{"formula": "InPtRhTi", "sg": "I-4m2", "xc": "r2SCAN meta-GGA", "remark": "metallic, and in good metals electrons carry most of the heat", "κ_e (Wiedemann–Franz, 300 K) [W m⁻¹ K⁻¹]": 32, "B/G": 2.68, "longitudinal sound velocity [km/s]": 4.93, "transverse sound velocity [km/s]": 2.46, "mean sound speed [km/s]": 2.76, "θ_D [K]": 327, "minimal lattice thermal conductivity (k_min) [W m⁻¹ K⁻¹]": 0.87}
{"formula": "Pt6SrB2", "sg": "P6/mmm", "xc": "r2SCAN meta-GGA", "remark": "metallic, and in good metals electrons carry most of the heat", "κ_e (Wiedemann–Franz, 300 K) [W m⁻¹ K⁻¹]": 87, "B/G": 3.52, "longitudinal sound velocity [km/s]": 4.11, "transverse sound velocity [km/s]": 1.87, "mean sound speed [km/s]": 2.10, "θ_D [K]": 245, "minimal lattice thermal conductivity (k_min) [W m⁻¹ K⁻¹]": 0.67}